r2SCAN predicts that B3 zinc(II) oxide has a unit cell volume (8 atoms) of 94.40 Å³. PBEsol gives InGa₄P₃As₂ (R3m) a volume of the conventional unit cell (hexagonal axes) of 664.2 Å³ and a number of atoms in the cell of 30. Stillinger-Weber (force field) gives ordered Cd₀.₅Zn₀.₅Se (R3m) a volume of the conventional unit cell (hexagonal axes) of 300.9 Å³, a number of atoms in the cell of 12 and a volume per atom of 25.08 Å³. r²SCAN+SOC predicts that B2 TaRu (Pm-3m) has a unit cell volume (2 atoms) of 31.37 Å³. r2SCAN predicts that Sc3MnCo8 (R3m) has a conventional cell volume (hexagonal axes, 36 atoms) of 480.6 Å³. PET-OMat-S (machine-learned potential) predicts that CaTi₂S₄ (Imma) has a unit cell volume of 601.6 Å³ and a number of atoms in the cell of 28. r²SCAN+rVV10+SOC predicts that Rb₂ZrClI₂Br₃ (Fmm2) has a cell volume of 1281 Å³ and a number of atoms in the cell of 36. r2SCAN predicts that Sc5YGaN7 (R3m) has a cell volume V (hexagonal axes, Z = 3) of 487.6 Å³. PBEsol predicts that Ir9Ag2Cu (Pm) has a unit cell volume (12 atoms) of 171.2 Å³. SevenNet-0 (machine-learned potential) predicts that TiMoIr₃Co₃ (P4̄m2) has a unit cell volume (8 atoms) of 106.5 Å³. PBEsol gives NaNbSe2 (P63/mmc) a unit cell volume (Z = 2) of 162.1 Å³. r²SCAN+rVV10 gives Rh2SiSe5 (R-3m) a unit cell volume (hexagonal axes, Z = 3) of 525.6 Å³ and a volume per atom of 21.90 Å³. optPBE-vdW predicts that Y₅Sc₃As₄P₄ (C2/m) has a cell volume (32 atoms) of 718.3 Å³ and a volume per atom of 22.45 Å³. r2SCAN gives Ti₂NbH₇ (P3̄m1) a unit-cell volume (Z = 1) of 67.20 Å³ and a volume per atom of 6.720 Å³. PBEsol predicts that Ga₄SiGe₃P₄ (Cm) has a unit cell volume of 498.8 Å³ and a number of formula units Z of 2. r2SCAN gives Sr₂RhPt₃Zn₄ (P4̄m2) a unit cell volume of 192.7 Å³ and a number of atoms in the cell of 10. LDA predicts that ordered PbSe₀.₈Te₀.₂ (R3̄m) has a cell volume V (hexagonal axes, 30 atoms) of 858.4 Å³. r2SCAN predicts that Zr₄Ag₃In (P4/mmm) has a unit-cell volume of 161.8 Å³ and a number of atoms in the cell of 8. r2SCAN predicts that VPd6Sb (Fm-3m) has a unit cell volume of 495.4 Å³, a number of atoms in the cell of 32 and a volume per atom of 15.48 Å³. r²SCAN+D4 gives rock-salt lutetium mononitride a conventional cell volume of 105.5 Å³ and a number of atoms in the cell of 8. LDA gives SnGeSSe (R3m) a unit-cell volume (hexagonal axes, 12 atoms) of 267.8 Å³. SevenNet-0+D3(BJ) (machine-learned potential) gives P-gold monobromide a unit cell volume (Z = 4) of 218.0 Å³. r2SCAN predicts that VMnF6 (R-3) (remark: not the ground state) has a volume of the conventional unit cell (hexagonal axes, 24 atoms) of 315.1 Å³ and a volume per atom of 13.13 Å³. PBEsol gives NaHBrI (Pm) a unit cell volume of 121.3 Å³, a number of formula units Z of 1 and a volume per atom of 30.33 Å³.